Computed values

Co21Sn2B6 (Fm-3m) by DFT (r2SCAN) (remark: the crystal is unstable) => energy given off on taking up solid S 1.64 eV per S atom